DFT results

[r2SCAN meta-GGA] Gd2NpN4 in Pbam: energy above hull = 0.0 meV/atom, cohesive energy = 6.17 eV/atom, density = 10.01 g/cm³, formation energy with spin-orbit coupling = -1.694 eV/atom
[r2SCAN+rVV10] UH2I2Cl2 in C2/m: calculated band gap = 1.06 eV
[HSE06 + SOC] CuAlSiSe4 in I-4, electrons: highest power factor over relaxation time (300 K) = 9.9 ×10¹⁰ W/(m K² s), highest power factor over relaxation time (600 K) = 33 ×10¹⁰ W/(m K² s), highest power factor over relaxation time (900 K) = 59 ×10¹⁰ W/(m K² s)
[r2SCAN+rVV10, against HSE06's band edges] HgCd2Se3 in Cc, substitutional As impurity at the Se site: defect's deepest level, from the nearer band edge = 0.24 eV, defect's donor level, below the conduction-band bottom = 0.69 eV, defect's acceptor level, above the valence-band top = 0.24 eV, defect's classical barrier to capture = 0.84 eV, peak energy of the acceptor's emission = 0.64 eV
[Boltzmann equation in r2SCAN, with Rb's mass set to 204.4] RbV3O8 in P21/m, temperature: 300, mass of: Rb, mass: 204.4: mean lattice thermal conductivity at 300 K by the Boltzmann equation in r2SCAN, with one element's mass changed = 1.30 W/(m K), lattice thermal conductivity in its best direction at 300 K by the Boltzmann equation in r2SCAN, with one element's mass changed = 1.73 W/(m K), lattice thermal conductivity in its worst direction at 300 K by the Boltzmann equation in r2SCAN, with one element's mass changed = 0.62 W/(m K), ratio of the best direction's lattice thermal conductivity to the worst's at 300 K by the Boltzmann equation in r2SCAN, with one element's mass changed = 2.77, mean lattice thermal conductivity with one isotope of each element at 300 K by the Boltzmann equation in r2SCAN, with one element's mass changed = 1.30 W/(m K), mean width of the phonons, as a share of their frequency, at 300 K by the Boltzmann equation in r2SCAN, with one element's mass changed = 2.90 %
[HSE06 hybrid DFT] RbKAu2Se2 in P-3m1, on the lattice of RbKAg2Se2: calculated band gap = 0.00 eV
[r2SCAN meta-GGA] LuNi4Cd in F-43m: superconducting temperature at other mu star (0.10) = 0.00 K, superconducting temperature at other mu star (0.16) = 0.00 K
[TM] anti-CdI2-type Ti2O: density of states within about 0.4 eV of the Fermi level = 0.395 states/eV per atom